Computed values

- Sb impurity in Ir at 700 °C and +0.5 GPa: PBEsol barriers and modes in the five-frequency model (remark: positive pressure is hydrostatic tension) log base 10 of the solute diffusivity in square centimeters per second -23.53
- Sb impurity in Ag at 400 °C and −1.4 GPa: PBEsol barriers and modes in the five-frequency model (remark: positive pressure is hydrostatic tension) log base 10 of the solute diffusivity in square centimeters per second -14.52